cubic BaSrAgGe [F-43m] by r2SCAN meta-GGA => average volume per atom 31.0 Å^3/atom
Cr2NiB2 [P4/mbm], neutral B-on-Ni antisite, 40-atom cell, from the pure elements by DFT-LDA (remark: doubtful: it includes the strain energy of another functional's geometry) => formation energy 1.24 eV
hexagonal Sc2(SO3)3 [P63/m] by r2SCAN meta-GGA => hole effective mass in the ab plane 7.3 mₑ, c-axis hole effective mass 43 mₑ
Pnma SrRuO3(010) on Fm-3m Ba2MgWO6(100) by r2SCAN+rVV10 (remark: this method failed a lab check: work of separation) => work per unit area to separate the interface into two free surfaces 3.14 J m-2
triclinic BaY2Si2O7F2 [P-1], temperature: 300 K by r2SCAN meta-GGA => lattice thermal conductivity (κl) along [100] 2.9 W/m·K, κL along b 3.4 W/m·K, κL,c 3.1 W/m·K
orthorhombic Gd2CuO4 [Cmce] by r2SCAN meta-GGA => average gadolinium spin moment with its induced spin polarisation included 6.99 Bohr magnetons, average copper spin moment with its induced spin polarisation included 0.62 Bohr magnetons
hexagonal Cs3W2Cl9 [P63/mmc] by r2SCAN+U+rVV10 => Pugh's ratio B/G 1.75, vl 2.54 km/s, shear-wave speed cs 1.44 km/s, mean acoustic wave velocity 1.61 km/s, Debye characteristic temperature 156 K, minimum lattice thermal conductivity 0.32 W/m·K
monoclinic LaSbO3 [P21/m] by r2SCAN+rVV10 shifted to the HSE06 gap => refractive index n (λ → ∞) 2.28, high-frequency dielectric constant 5.19, refractive index at 589 nm 2.46, long-wavelength Δn 0.183, double refraction for 589 nm light 0.443, lowest photon energy with direct absorption coefficient α_dir ≥ 1 μm⁻¹ 2.36 eV